Bi2ZnSe4 (space group C2/m, #12) by r2SCAN+rVV10 → nearest neighbours (Zn–Se) 2.42 Å, nearest neighbours (Bi–Se) 2.73 Å